{"compound": "GaTi5", "space_group": "Cmmm", "method": "r²SCAN", "longest distance from Ti to its first shell of neighbours [Å]": 2.908}